{"compound": "GaZnCuSe3", "space_group": "Cm, #8", "method": "DFT-r2SCAN", "vibrational entropy at 50 K [J/(mol K)]": 29.4, "vibrational entropy at 100 K [J/(mol K)]": 81.0, "vibrational entropy at 200 K [J/(mol K)]": 163.2, "vibrational entropy at 298 K [J/(mol K)]": 217.8, "vibrational entropy at 600 K [J/(mol K)]": 319.8, "vibrational entropy at 1000 K [J/(mol K)]": 395.4}
{"compound": "NiRhF6", "space_group": "R-3", "method": "r2SCAN+U", "heat capacity at constant volume (50 K) [J/(mol K)]": 24.8, "heat capacity at constant volume (100 K) [J/(mol K)]": 72.0, "heat capacity at constant volume (200 K) [J/(mol K)]": 133.6, "heat capacity at constant volume (298 K) [J/(mol K)]": 162.4, "heat capacity at constant volume (600 K) [J/(mol K)]": 188.8, "heat capacity at constant volume (1000 K) [J/(mol K)]": 195.2}
{"compound": "Al2SrTe4", "space_group": "P4/nbm, #125", "method": "r2SCAN+rVV10", "vibrational entropy at 50 K [J/(mol K)]": 50.4, "vibrational entropy at 100 K [J/(mol K)]": 119.7, "vibrational entropy at 200 K [J/(mol K)]": 216.3, "vibrational entropy at 298 K [J/(mol K)]": 280.0, "vibrational entropy at 600 K [J/(mol K)]": 398.3, "vibrational entropy at 1000 K [J/(mol K)]": 486.5}
{"compound": "CuAl2", "method": "DFT-r2SCAN", "(V_compound − V_elements)/V_elements [%]": -0.159, "ΔH_f [kJ/mol]": -46.2, "energy relative to competing phases [kJ/mol]": 0.33, "modulus of elasticity [GPa]": 115, "bulk elastic modulus [GPa]": 114, "shear modulus [GPa]": 43}
{"compound": "TaNbMn4", "space_group": "P-3m1", "method": "DFT-r2SCAN", "ΔE_hull [meV atom⁻¹]": 0.0, "atomisation energy per atom [eV atom⁻¹]": 4.63, "D(E_F) [per eV per atom]": 0.75, "bare electronic specific heat coefficient γ [mJ/(mol K²)]": 10.62, "ρ [g/cm^3]": 9.44, "spin-orbit-corrected formation energy per atom [eV atom⁻¹]": -0.078}
{"compound": "Ni9FeSi2", "space_group": "P4/mmm, #123", "method": "DFT-r2SCAN", "ΔE_hull [meV atom⁻¹]": 15, "atomisation energy per atom [eV atom⁻¹]": 4.98, "D(E_F) [per eV per atom]": 0.46, "bare electronic specific heat coefficient γ [mJ/(mol K²)]": 13.1, "ρ [g/cm^3]": 8.38}
{"compound": "V2CAs MAX phase", "method": "DFT-r2SCAN", "vibrational entropy at 50 K [J/(mol K)]": 2.4, "vibrational entropy at 100 K [J/(mol K)]": 15.6, "vibrational entropy at 200 K [J/(mol K)]": 50.4, "vibrational entropy at 298 K [J/(mol K)]": 79.6, "vibrational entropy at 600 K [J/(mol K)]": 141.2, "vibrational entropy at 1000 K [J/(mol K)]": 190.4}
{"compound": "InPdPr", "space_group": "P-62m, #189", "method": "DFT-r2SCAN", "ΔE_hull [meV atom⁻¹]": 0.0, "D(E_F) [per eV per atom]": 0.90, "bare electronic specific heat coefficient γ [mJ/(mol K²)]": 6.33, "ρ [g/cm^3]": 8.50}